Crystal & Space group & Case & Functional & Remark & Result & measured \\
\hline
SrCu(CO3)2 & P-1 & - & r2SCAN & - & nearest neighbours (C–O) 1.26 Å; nearest neighbours (Cu–O) 1.94 Å; nearest neighbours (Sr–O) 2.52 Å & - \\
TaVMo3 & Cmcm & - & r2SCAN & - & mean Bader basin volume (Ta) 15.3 Å³; mean Bader basin volume (V) 11.1 Å³; mean Bader basin volume (Mo) 17.1 Å³ & - \\
GaGeBr & Cmcm & - & DD-r2SCANH with spin-orbit coupling & - & excess of the least direct gap over the band gap by DD-r2SCANH 0.00 eV & - \\
V5Ni4Pd & P4/mmm & - & r2SCAN & - & plasma frequency 3.74 eV; rms Fermi velocity 2.85 ×10⁵ m/s; resistivity times mean free path 11.3 ×10⁻¹⁶ Ω m²; lowest plasma frequency 3.71 eV; highest plasma frequency 3.80 eV; resistivity times mean free path along best axis 10.6 ×10⁻¹⁶ Ω m² & - \\
BeCdSn2As4 & I-42m & CB electrons & HSE06+SOC & - & Seebeck coefficient at 600 K (doping 1e+18 per cm³) -417 μV/K; Seebeck coefficient at 600 K (doping 1e+19 per cm³) -228 μV/K; Seebeck coefficient at 600 K (doping 1e+20 per cm³) -84 μV/K & - \\
La3Pt8Bi & R3m & - & r2SCAN & - & electrons per atom (filled shells, Bi 6s) 1.7; band centre from the Fermi level (filled shells, Bi 6s) -11.24 eV; electrons per atom (filled shells, Bi 6p) 3.1; band centre from the Fermi level (filled shells, Bi 6p) -3.53 eV & - \\
BaO2 & Cmce & - & r2SCAN & - & gap slope with pressure 23.7 meV/GPa; calculated gap slope with log volume -1.24 eV; calculated least direct gap slope with log volume -1.16 eV; hydrostatic bulk modulus 52.2 GPa & BaO2 (I4/mmm): bulk modulus 105 GPa \\
Mn(H2PO4)2·2H2O & P21/c & (011) surface, ending in half a plane of H4O2 over O, PO, H, HO, O, half a plane of H4O2 and H, from the bulk band edges & r2SCAN+U+rVV10 & - & surface ionization energy 5.44 eV & - \\
tetragonal Sr3Ti2O7(001)/tetragonal Si3Ge(110) [diamond structure (100)] heterointerface & - & - & r2SCAN+rVV10 with HSE06 band edges & - & valence offset (film less substrate) -3.37 eV; conduction offset (film less substrate) -0.743 eV & - \\
CrSiS3 & C2/m & - & r2SCAN+rVV10 & - & exfoliation energy 20.0 meV/Å² & - \\
GaSb0.75As0.25–Ga0.25Al0.75Sb heterointerface, strained to AlSb (001) & - & - & HSE06+SOC & - & electron barrier from the first layer into the second 0.845 eV; hole barrier from the first layer into the second 0.354 eV; calculated first layer's gap 0.198 eV; calculated second layer's gap 1.40 eV & - \\
double perovskite Eu2NiMnO6 & - & - & r2SCAN+U & - & magnetisation 1.78 T & - \\
BaZnSi & P63/mmc & - & HSE06+SOC & - & undoped conductivity over relaxation time (300 K) 71 ×10¹⁸ per Ω m s; undoped conductivity over relaxation time (600 K) 72 ×10¹⁸ per Ω m s; undoped conductivity over relaxation time (900 K) 74 ×10¹⁸ per Ω m s & - \\
BaAuGe2 & Cmcm & - & r2SCAN & - & field gradient Vzz (Ba) -4.50 ×10²¹ V/m²; field gradient's asymmetry (Ba) 0.65; quadrupole coupling size (Ba) 25.7 MHz; highest NQR line (Ba) 13.7 MHz; field gradient Vzz (Ge) 4.83 ×10²¹ V/m²; field gradient's asymmetry (Ge) 0.63 & - \\
Ti2In & I4/mmm & - & r2SCAN & - & absorption of a small sphere in water (400 to 700 nm) 14 μm²/μm³; absorption of a small sphere in water (700 to 1350 nm) 4.9 μm²/μm³ & - \\
NiAs-type MgSe & - & - & r2SCAN & - & elastic constant (C11) 121 GPa; elastic constant (C12) 47.1 GPa; elastic constant (C13) 27.3 GPa; elastic constant (C33) 150 GPa; elastic constant (C44) 29.9 GPa & - \\
BiV2O5 & P2_1/c & - & r2SCAN+U & - & magnetic moment 0.00 μB/atom & - \\
ordered Lu2Hf0.5Ti1.5O7 & Cc & - & r2SCAN+U & - & shear modulus 84.6 GPa; Young's modulus 216 GPa & - \\
Zr2PdP3 & P-4m2 & - & PBEsol & - & lowest optical phonon at the zone centre (negative if imaginary) 68.76 cm⁻¹ & - \\
ordered BaMg0.5Hg0.5As2 & I-4m2 & - & r2SCAN & - & volume 27.0 Å³/atom & - \\
zinc blende Ge0.5Si0.5 & - & Ce incorporated on the Si sublattice & r2SCAN with HSE06 band edges & - & zero phonon line (hole capture at charge 0) 0.61 eV; relaxation energy (hole capture at charge 0) 0.28 eV; mean phonon energy (hole capture at charge 0) 19 meV; lower bound on the Huang Rhys factor (hole capture at charge 0) 14.8; classical barrier to nonradiative capture (hole capture at charge 0) 0.10 eV; emission peak if radiative (hole capture at charge 0) 0.34 eV & - \\
LiSc3Br8 & R-3m & Li_{i} diffusion, path: the easiest that leads in all three directions & r2SCAN+rVV10 on a learned potential's paths & - & migration barrier in all three directions 0.59 eV & - \\
TiTa2B4 & Immm & - & r2SCAN & - & mean Bader charge (Ti) 1.54 e; mean Bader charge (Ta) 1.13 e; mean Bader charge (B) -0.95 e & - \\
Zr3IrC & Cmcm & - & r2SCAN & - & elastic constant (C11) 247 GPa; elastic constant (C12) 141 GPa; elastic constant (C13) 114 GPa; elastic constant (C22) 258 GPa; elastic constant (C23) 119 GPa; elastic constant (C33) 261 GPa & - \\
Cs2TaOCl5 & I4mm & - & MACE-MPA-0 (machine-learned potential) & - & formation energy -2.02 eV/atom & - \\
Ca3BiO6 & R-3 & - & r2SCAN & - & field gradient Vzz (Ca) -1.77 ×10²¹ V/m²; field gradient's asymmetry (Ca) 0.25; quadrupole coupling size (Ca) 1.75 MHz; highest NQR line (Ca) 0.372 MHz & - \\
ordered In0.25Al0.75Sb & P-43m & Co incorporated on the Al sublattice & r2SCAN+rVV10, against HSE06's band edges & - & defect's deepest level, from the nearer band edge 0.16 eV & - \\
Rb2Sc2HfS6 & C2/m & - & r2SCAN+rVV10 & - & mean Bader charge (Rb) 0.82 e; mean Bader charge (Sc) 1.88 e; mean Bader charge (Hf) 2.28 e; mean Bader charge (S) -1.28 e & - \\
Ba3Hf2O7 & I4/mmm & vacant O site, Wyckoff 2b, (x, y, z) = (0, 0, 0.5) & r2SCAN with HSE06 band edges & further charges may be stable & zero phonon line (hole capture at charge +1) 3.31 eV; mean phonon energy (hole capture at charge +1) 53 meV; emission peak if radiative (hole capture at charge +1) 2.45 eV & - \\
Hg10SSeTe8 & P1 & neutral Hg vacancy (site 2 of 10), 40-atom cell & HSE06 & - & calculated widest gap near the Fermi level 0.336 eV; calculated gap between filled and empty levels 0.000 eV & - \\
MoFe4Cu & F-43m & - & r2SCAN & - & bulk modulus 174 GPa & - \\
RuIn3 & P42/mnm & +2% biaxial strain in the (110) plane & PET-OMAD-S+D3(BJ) (machine-learned potential) & - & energy relative to the unstrained cell 9.576 meV/atom; mean in-plane stress, positive in tension 3.503 GPa & - \\